formula & space group & theory & remark & result \\
\hline
trigonal Ni$_{8}$H & P$\bar{3}$m1 & r2SCAN & - & magnetic moment per formula unit 0.00 μB \\
rhombohedral CsBr$_{3}$ & R$\bar{3}$m & r2SCAN & - & total magnetic moment 0.00 μB/formula unit \\
KAg3O4 & Pm-3n & r2SCAN & - & net magnetic moment 0.00 μB per formula unit \\
AlB2-type PuB2 & P6/mmm & LDA & not the ground state & magnetic moment 3.37 μB per formula unit \\